Calculated properties

InMnTl2O6 (space group P1, #1) by hybrid DFT (HSE06) → calculated band-gap energy 0.84 eV
Hg4MnTe4Se (space group I-4) by hybrid DFT (HSE06) → calculated band-gap energy 0.63 eV
SnIn2BeAs2P2 (space group C2, #5), pressurized to 2 GPa by hybrid DFT (HSE06) → calculated band-gap energy 1.39 eV
Y0.35In0.65TaO4 (space group P2/c, #13), random substitutional alloy by hybrid DFT (HSE06) → calculated band-gap energy 5.42 eV
InBiK2I6 (space group R3, #146) by r2SCAN+rVV10 → calculated band-gap energy 1.24 eV
SnGe6C (space group P3m1, #156), uniaxial strain ∥ [0001]: +1.5% by hybrid DFT (HSE06) → calculated band-gap energy 0.00 eV
Ta3HfC2N2 (space group P3m1, #156) by r2SCAN-L → calculated band-gap energy 0.00 eV
Ru3WSi4 (space group R3, #146), shear strain of +2.25% between the [11-20] and [1-100] directions by hybrid DFT (HSE06) → calculated band-gap energy 0.00 eV
PaNaCsBr6 (space group P-31c, #163) by hybrid DFT (HSE06) → calculated band-gap energy 3.39 eV
MoScBiO6 (space group P-31c, #163) by hybrid DFT (HSE06) → calculated band-gap energy 1.68 eV
Ti4B4CO (space group R3m, #160) by DFT (r2SCAN) → calculated band-gap energy 0.00 eV
C14H9Cl2NO5 (space group P-1, #2) by hybrid DFT (HSE06) → calculated band-gap energy 3.36 eV
La0.25Sc0.75VO4 (space group I4_1/amd, #141), random substitutional alloy by hybrid DFT (HSE06) → calculated band-gap energy 4.17 eV
Nb2WAu (space group Cmmm) by DFT (r2SCAN) → calculated band-gap energy 0.00 eV
AuSb3S (space group P2_1/m, #11) by hybrid DFT (HSE06) → calculated band-gap energy 0.00 eV
Rh2Ir (space group P-3m1, #164) by DFT (LDA) → calculated band-gap energy 0.00 eV
(H3O)C2O2Cl2F·5H2O (space group P-1, #2) by hybrid DFT (HSE06) → calculated band-gap energy 6.54 eV
Mg5S4Se(100) surface (space group I4/mmm, #139), film thickness 7.4 Å by HISS → calculated band-gap energy 2.49 eV
Al2Sc11Ge8 (space group I4/mmm, #139) by DFT (r2SCAN) → calculated band-gap energy 0.00 eV
Sn4SrBa (space group F-43m, #216) by hybrid DFT (HSE06) → calculated band-gap energy 0.00 eV
OsY6O12 (space group R-3, #148) by DFT (r2SCAN) → calculated band-gap energy 0.32 eV
C14H15BrINO2 (space group P-1, #2) by r2SCAN+rVV10 → calculated band-gap energy 2.85 eV
Ir2Rh3Al5 (space group P4/mmm) by hybrid DFT (HSE06) → calculated band-gap energy 0.00 eV
La3FeGaS7 (space group P63) by hybrid DFT (HSE06) → calculated band-gap energy 2.63 eV